Computed values

## Lu2ZnS4 (Fd-3m)
HSE results
volume of the conventional unit cell: 1274 Å³
number of formula units Z: 8
volume per atom: 22.75 Å³